{"compound": "silver iron bromide (AgFeBr₄)", "space_group": "P-42c, #112", "method": "r²SCAN+U+rVV10", "total magnetic moment [μB per formula unit]": 5.00}
{"compound": "OsSe6", "space_group": "P21", "method": "r²SCAN+rVV10", "total magnetic moment [μB per formula unit]": 0.00}
{"compound": "C₆H₃N₂Br₅", "space_group": "P1, #1", "method": "r²SCAN+D4", "total magnetic moment [μB per formula unit]": 0.00}
{"compound": "scandium vanadium tungsten nitride (Sc₆V₇W₂N₅)", "space_group": "P4/nmm, #129", "method": "r2SCAN", "total magnetic moment [μB per formula unit]": 0.00}
{"compound": "strontium copper manganese oxide (SrCuMn₂O₅)", "space_group": "P2₁/m, #11", "method": "r²SCAN+U", "total magnetic moment [μB per formula unit]": 0.00}
{"compound": "Sc-Mg-Co compound Sc₂MgCo₂", "space_group": "Immm, #71", "method": "r2SCAN", "total magnetic moment [μB per formula unit]": 0.00}
{"compound": "barium strontium nickel oxide (BaSrNi₂O₆)", "space_group": "P-6m2, #187", "method": "r²SCAN+U+rVV10", "total magnetic moment [μB per formula unit]": 0.00}
{"compound": "Y-Fe-Pt compound YFe₅Pt₄", "space_group": "Cmmm, #65", "method": "r2SCAN", "total magnetic moment [μB per formula unit]": 16.12}
{"compound": "thallium cerium indium chloride (TlCeIn₂Cl₆)", "space_group": "R3, #146", "method": "r²SCAN+U", "total magnetic moment [μB per formula unit]": 1.0}
{"compound": "lanthanum iron scandium selenide (La₂FeScSe₆)", "space_group": "Fm-3m, #225", "method": "AM05", "remark": "another spin order may be lower", "total magnetic moment [μB per formula unit]": 0.93}
{"compound": "Rb₃As₄OBr₄Cl₂F₇", "space_group": "P1, #1", "method": "r2SCAN", "total magnetic moment [μB per formula unit]": 0.00}
{"compound": "Nb3MoIr6Co6", "space_group": "Imm2", "method": "r2SCAN", "remark": "another spin order may be lower", "total magnetic moment [μB per formula unit]": 6.41}